epidote (Ca2FeAl2Si3O12(OH)) by r²SCAN+U -> EFG V_zz (Fe) -10.5 ×10²¹ V/m², asymmetry parameter η of the Fe EFG tensor 0.38, EFG V_zz (H) 3.68 ×10²¹ V/m², asymmetry parameter η of the H EFG tensor 0.03, abs(C_Q) for H 0.254 MHz, highest pure quadrupole resonance frequency of hydrogen 0.193 MHz
cubic cesium silver bismuth iodide by r²SCAN+rVV10 -> energy above the convex hull 14 meV atom⁻¹, cohesive energy 2.60 eV per atom, D_calc 5.15 g/cc, ΔH_f (incl. SOC) -0.959 eV per atom
trigonal sodium hexafluorotitanate in P-31m, neutral Ti_Na, simulation box of 27 atoms by hybrid DFT (HSE06) -> total spin moment m_s of the cell 3 μ_B
tetragonal FeNi4Zn3(103) in P4/mmm by DFT (r2SCAN) -> work function 4.63 eV
orthorhombic K2Li2ZrTe4 in C222 by r²SCAN+D3(BJ)-ATM -> calculated band gap 1.73 eV
orthorhombic Ba2BeP2 in Ibam by r²SCAN+rVV10 shifted to the HSE06 gap -> calculated absorption onset energy minus bandgap 0.11 eV, direct absorption edge (α = 10 μm⁻¹) 2.25 eV, direct optical absorption coefficient α at λ = 589 nm 6.4 per μm, η_max of an ideal 0.5 μm thick solar cell (direct transitions only) 28.0 %
amorphous Sb20Ge14Se66 by r²SCAN+rVV10 (remark: a learned potential made the glass) -> material density 4.693 g/cc, Young's modulus 17.0 GPa, average CN 2.57, average bond distance 2.511 Å, formation energy relative to the pure elements -0.176 eV per atom
vertical TiNBr/W0.25Mo0.75S2 heterostructure of monolayers by r²SCAN+rVV10 with HSE06 band edges (remark: this method failed a lab check: barrier for holes) -> VBM of the bottom layer relative to the top layer 0.801 eV
La2YbPdPt2Sn3 in Amm2 by DFT (r2SCAN) -> Drude plasma frequency 2.00 eV, Fermi velocity v_F (rms) 2.02 ×10⁵ m/s, bulk resistivity × electron mean free path 35.1 ×10⁻¹⁶ Ω m², smallest intraband plasma frequency 1.62 eV, largest principal plasma frequency 2.43 eV, product of resistivity and electron mean free path along the most favourable axis 25.9 ×10⁻¹⁶ Ω m²
tetragonal potassium zinc pyrophosphate in P42/mnm by DFT (r2SCAN) -> P–O nearest-neighbor distance 1.49 Å, Zn–O nearest-neighbor distance 1.96 Å, K–O nearest-neighbor distance 2.63 Å
GaCr5S8 in Cm by DFT (r2SCAN) -> energy above the convex hull 63 meV atom⁻¹, cohesive energy 4.08 eV per atom, D_calc 3.76 g/cc
rhombohedral MgB9N in R-3m by DFT (r2SCAN) -> Mg root mean square displacement (1D RMSD) at 298 K 0.104 Å, B root mean square displacement (1D RMSD) at 298 K 0.057 Å, N root mean square displacement (1D RMSD) at 298 K 0.054 Å
tetragonal LiCa2PSe in P4/mmm by PET-OMat-S (machine-learned potential) (remark: without LO-TO splitting) -> ω_max(Γ) 702 cm-1
BaZrO3(100)/CaO(100) by r²SCAN+rVV10 -> work of separation 1.00 J/m^2, minimum atom–atom distance between film and substrate 2.20 Å, interface dipole (ID) 0.952 eV
YAuGa6 in P4/mmm by DFT (r2SCAN) -> G-modulus 16.2 GPa, Young's modulus 45.6 GPa, Poisson's ratio 0.41, D_calc 7.65 g/cc, incompressibility K 84.6 GPa, universal anisotropic index 12
monoclinic hafnium oxide, C_O–W_Hf pair by PBE0 (remark: the host may rearrange around C_O–W_Hf(+8); C_O–W_Hf(+8) may not be converged; the host may rearrange around C_O–W_Hf(+7); C_O–W_Hf(+7) may not be converged; C_O–W_Hf can rearrange into a lower defect) -> (8+/7+) defect level above the top of the valence band 1.79 eV
orthorhombic CaYZn10 in Pmmm by DFT (r2SCAN) -> elastic tensor component C44 44.6 GPa, elastic tensor component C55 60.2 GPa, elastic tensor component C66 60.2 GPa
Pt3Te4(0001)/α-W(111), lattice match 4 by r²SCAN+rVV10 -> work of separation 2.18 J/m^2, minimum atom–atom distance between film and substrate 2.60 Å, contact potential across the interface 0.490 eV
tetragonal Sc3AgGa12 in P4/mmm by DFT (r2SCAN) -> spectral extent of optical hyperbolicity 0.00 eV, interband ε_2 averaged over 800–2500 nm 70
tetragonal vanadium digermanide in I4/mmm by PET-MAD-S 1.6 (machine-learned potential) -> lowest zone-center optical phonon frequency (negative if imaginary) 173.9 cm-1
trigonal Pt3P2S8 in P-3m1 by r²SCAN and r²SCAN+rVV10 -> total (electronic + ionic) dielectric constant 6.7
tetragonal CeP2S6 in P42/m by r²SCAN+rVV10 -> mean Ce Bader volume 18.1 Å^3, mean P Bader volume 10.5 Å^3, mean S Bader volume 30.5 Å^3
orthorhombic TaNbAs2O10 in Amm2 by N12 -> ε_∞ (isotropic average) 3.746, direction-averaged n(0) 1.936
tetragonal Ba2CaRuO6 in I4/m, neutral Ca_Ba, simulation box of 30 atoms by DFT (PBEsol) (remark: not the ground state) -> mean density of states in a window of roughly ±0.4 eV centred on E_F 0.405 states/eV per atom, largest local magnetic moment (spin contribution) 1.069 μ_B